Calculated properties

triclinic As10 O1 Rb22 Zn5 (P-1) was studied in r2SCAN+rVV10, where its E_f equals -0.58 eV atom⁻¹.
tetragonal La2 N6 Sr1 Ta2(001) (I4/mmm) (N termination above La, from the bulk band edges) was studied in HSE, where its conduction band minimum below the vacuum level equals 2.58 eV.
Within r²SCAN, Y2OS (P4/nmm) is found to have a worst-axis ρ0λ of 136 ×10⁻¹⁶ Ω m².
Within r²SCAN, ScZr2TaO (P4/mmm) is found to have a Re εr at 633 nm wavelength of -3.0 and a dielectric loss factor ε″ at 633 nm wavelength of 24.
amorphous germanium-antimony-tellurium (23 at.% Ge, 42 at.% Sb and 35 at.% Te) was studied in r2SCAN+rVV10 (remark: a learned potential made the glass; this method failed its lab check; its conductivities tend to be low), where its kAF (T = 600 K) equals 0.159 W/(m·K).
VAu2 (Cmcm) (-1.5% biaxial strain in the (001) plane) was studied in PBEsol+DMFT, where its largest long-lived d-shell local moment in the paramagnetic state equals 2.140 μB and its instantaneous d-shell moment (maximum over sites) equals 2.690 μB.
Within HSE, phosphorus at the aluminum position (P_Al) in amorphous AlN (remark: this method missed its lab check in oxides; a learned potential made the glass) is found to have a trap level σ over sites (vertical transition +1 → +2, energies from Ev) of 0.20 eV, a trap level σ over sites (vertical transition +1 → 0, energies from Ev) of 0.30 eV and a trap level σ over sites (vertical transition 0 → +1, energies from Ev) of 0.31 eV.
Within r²SCAN, tetragonal As2 Co2 Eu1(101) (I4/mmm) (As termination above Co) is found to have a local moment on the cobalt atoms nearest the surface of 1.24 μB and a local moment on the europium atoms nearest the surface of 6.77 μB.
Within r2SCAN+rVV10 shifted to the HSE06 gap, rhombohedral Hg1 Na4 P2 (R-3m) is found to have a calculated onset–gap separation (E_onset − E_gap) of 0.48 eV, a direct absorption edge (α = 10 μm⁻¹) of 2.65 eV, an absorption coefficient at 589 nm from direct transitions of 1.2 per μm and an ideal solar cell efficiency for a 0.5 μm thick absorber with direct absorption only of 15.3 %.
Within r2SCAN+rVV10, monoclinic La4 P1 Pt1 Te2 (P2/m) is found to have an interband contribution to ε2 at 3 eV of 7.4 and an interband contribution to ε2 at 5 eV of 8.3.
monoclinic Ag2 Cl6 Cr1 Na1 (P2₁/c) was studied in r2SCAN+U, where its E_f equals -1.22 eV atom⁻¹.
orthorhombic C2 Ca2 Tc1 (Pnma) was studied in GGA-PBEsol, where its B0 equals 64 GPa.
P42/mnm SnO2(100) on Pnma YScO3(001) was studied in r2SCAN+rVV10, where its ideal work of separation equals 3.00 J/m^2, its d_min (film–substrate) equals 1.98 angstrom and its interface dipole Δ equals 2.56 eV.
Within r²SCAN, Ni3B (Pnma) (at 600 K) (remark: metallic, and in good metals electrons carry most of the heat; by r2SCAN, their part is 43 W/(m K) at 300 K; the lattice part leaves out scattering by electrons, so may be too high) is found to have a lattice component of thermal conductivity (κl) of 3.4 W/(m·K), an isotopically pure lattice thermal conductivity of 3.5 W/(m·K), a lattice thermal conductivity κL for 100 nm grains of 2.9 W/(m·K), a lattice component of thermal diffusivity of 0.80 mm²/s, a CV/V of 4.31 MJ/(m³ K) and a heat-capacity-weighted phonon–phonon linewidth in per cent of frequency of 3.9.
rhombohedral ordered Hg₀.₂Cd₀.₈S (R3m) was studied in the RPA on formation and cohesion (on r2SCAN's orbitals), where its formation energy E_f at the RPA level equals -0.66 eV atom⁻¹ and its cohesive energy E_coh from ACFDT-RPA equals 2.47 eV atom⁻¹.
Within r²SCAN, cubic Co1 In1 Ir1 Zr1(100) (F-43m) (CoIr termination above ZrIn and, on the other side, ZrIn termination above CoIr) is found to have a surface energy averaged over both terminations of 2.31 J/m^2 and a directionally averaged mean tensile surface stress f of 2.5 N/m.
rhombohedral In2 Mg1 Sr4 (R-3m) was studied in r²SCAN, where its R(450 nm) equals 58 %, its R(550 nm) equals 52 %, its R(633 nm) equals 47 % and its R(650 nm) equals 47 %.
Interstitial tantalum (Taᵢ) in monoclinic Li5 O5 Ta1 (C2/m) (optimal growth conditions for forming the defect) was studied in r2SCAN with HSE06 band edges (remark: further charges may be stable), where its defect formation energy of the +4 charge state for EF at the valence band edge equals -10.71 eV, its defect formation energy of the +3 charge state for EF at the valence band edge equals -7.20 eV and its defect formation energy of the +2 charge state for EF at the valence band edge equals -2.95 eV.
Within r²SCAN, Sr4PtTi3O12 (P4/m) is found to have an upper limit of the phonon spectrum of 826 cm-1, an average phonon frequency of 324 cm-1, a Debye temperature θD from the average phonon frequency of 622 K, a max. phononic bandgap width of 28 cm-1, a zero-point energy of 60.3 meV atom⁻¹ and a specific heat at constant volume at 298 K of 0.451 J g⁻¹ K⁻¹.
Within r²SCAN, O vacancy in amorphous La2Hf2O7 (mean over sites, Fermi level at the valence band's top, against O2 molecules) (remark: the same calculation in HSE06 failed its lab check; a learned potential made the glass) is found to have a defect formation energy E_f in the +2 charge state of 0.19 eV, a defect formation energy E_f in the +1 charge state of 3.17 eV, a defect formation energy E_f in the 0 charge state of 6.51 eV, a defect formation energy E_f in the -1 charge state of 10.29 eV and a defect formation energy E_f in the -2 charge state of 14.31 eV.
orthorhombic Au1 Pd2 Ti2 (Cmcm) was studied in r²SCAN, where its reflection dip wavelength λ_dip equals 410 nm and its reflectance at the dip equals 45 %.
Within r²SCAN, a cadmium–oxygen defect pair (Cd_Ga–O_P) in zincblende gallium monophosphide is found to have a relative energy of the most stable configuration found at 4.52 Å separation (q = 0, closest pair set to zero) of 0.85 eV.
Within HSE, monoclinic ordered Ta₀.₅Nb₀.₅Mo₅ (C2/m) is found to have a mean density of states in a window of roughly ±0.4 eV centred on EF of 0.409 states/eV per atom.
As on Se's site in chalcopyrite AgAlSe2 (I-42d) (in the growth that favours it most) was studied in r2SCAN with HSE06 band edges, where its midgap formation energy equals 0.97 eV.